- RbAgPbF6 in P312: optB88-vdW (remark: doubtful: it relaxed to a cell whose proportions differ from the given one's by over 8%) conduction-band effective mass 1.06 m₀
- Sr3Mn2VO9 in P2/c: r2SCAN+U conduction-band effective mass 0.65 m₀
- CsHgPuSe3 in Cmcm: r2SCAN+rVV10 conduction-band effective mass 4.90 m₀
- Zn7Mo6O24 in P-1: r2SCAN+U conduction-band effective mass 8.00 m₀
- BaGe3Te4 in Pm, +1.5% biaxial strain in the (100) plane, other dimensions held: GGA-PBEsol (remark: doubtful: it relaxed to a cell whose proportions differ from the given one's by over 8%) conduction-band effective mass 0.41 m₀
- Ga4SnSb2S in I-42m: TASK conduction-band effective mass 0.06 m₀
- BaPbNiF6 in P3: r2SCAN+U conduction-band effective mass 5.70 m₀
- Ga3AlAs2Sb2 in Pmm2: r²SCAN (remark: doubtful) conduction-band effective mass 0.14 m₀
- BaAl4O7 in C2/c: r²SCAN conduction-band effective mass 0.44 m₀
- K2SrUTe4 in P2/m: r2SCAN+rVV10 conduction-band effective mass 3.30 m₀
- Cs2NbAtBr5 in Fmm2: r2SCAN+rVV10 conduction-band effective mass 1.50 m₀
- Ca3PbSe4 in Pmmm: r2SCAN, without spin-orbit coupling, over all directions conduction-band effective mass 0.23 m₀
- Ti2NiOsSb2 in I-42d: r²SCAN conduction-band effective mass 1.10 m₀
- CdGeTeO6 in P312: r²SCAN conduction-band effective mass 0.29 m₀
- Rb2HfI5Br in I4mm: r2SCAN+rVV10 conduction-band effective mass 1.10 m₀
- PbFe(TeO3)2 in C2/c: r2SCAN+U+rVV10 conduction-band effective mass 1.00 m₀